tetragonal PtIr₅La₈ [I4̄], 193Ir Mössbauer resonance by r²SCAN => site-averaged isomer shift δIS (rel. to Ir metal) 2.92 mm/s